First-principles data

Crystal, Space group, System, Functional, Remark, Result, lab value
NaBrO3, P2_13, -, DFT-HSE06, -, calculated E_gap 6.35 eV, "optical gap 4.85 eV (single crystal, fundamental absorption, indirect transitions, optical absorption)"
LaIrSn2, Immm, -, DFT-r2SCAN, -, absorptive part of the interband relative permittivity at 0.5 eV 39; absorptive part of the interband relative permittivity at 0.75 eV 31; absorptive part of the interband relative permittivity at 1 eV 25; absorptive part of the interband relative permittivity at 1.25 eV 19; absorptive part of the interband relative permittivity at 1.5 eV 17; absorptive part of the interband relative permittivity at 2 eV 15, -
Zr2AgIn2, C2/m, -, DFT-r2SCAN, -, Zr 4d PDOS at EF (states/eV/Zr atom) 1.06; Ag 4d PDOS at EF (states/eV/Ag atom) 0.069; In 5s PDOS at EF (states/eV/In atom) 0.023; In 5p PDOS at EF (states/eV/In atom) 0.21, -
AgCuGaF6, C2/c, -, r2SCAN+U, -, shortest Ga–F distance 1.88 Å; shortest Cu–F distance 1.91 Å; shortest Ag–F distance 2.43 Å, -
film of AgAlS2(110) on ZnGeP2(110), -, -, DFT-HSE06, not checked against measurements, valence-band edge of the film above that of the substrate -1.17 eV; conduction-band edge of the film above that of the substrate 0.15 eV, -
(001) ScOCl surface, Pmmn, terminated by Cl over Sc, r2SCAN+rVV10, -, surface energy per unit area 0.11 J/m², -
LaTiNbO6, C2, -, DFT-r2SCAN, -, largest linear electro-optic coefficient 1.58 pm/V; largest product of the cubed refractive index and the Pockels coefficient 17.1 pm/V; maximum n³r/ε with ε along the applied field 0.52 pm/V, -
Cs3Pr2PmS6, C2/m, Pr on Pm's site, DFT-HSE06, 4f levels left out, (2+/0) transition level above the valence band 0.15 eV; (2+/0) transition level below the conduction band 2.85 eV, -
CdPtSn2O6, Cmmm, -, HISS, doubtful, calculated E_gap 1.11 eV, -
Cs2PbCl2At2, I4/mmm, -, PET-MAD-S 1.6 (machine-learned potential), without LO-TO splitting, top zone-centre optical mode 125 cm⁻¹, -
CsCd(SCN)3, P2_1/c, -, DFT-r2SCAN, -, 44 component of the elastic stiffness tensor in Voigt notation 6.2 GPa; 55 component of the elastic stiffness tensor in Voigt notation 5.2 GPa; 66 component of the elastic stiffness tensor in Voigt notation 9.0 GPa; 15 component of the elastic stiffness tensor in Voigt notation 4.5 GPa; 25 component of the elastic stiffness tensor in Voigt notation -1.8 GPa; 35 component of the elastic stiffness tensor in Voigt notation 0.3 GPa, -
Mg2Si2As3P, C2, -, DFT-HSE06, -, calculated E_gap 1.83 eV, -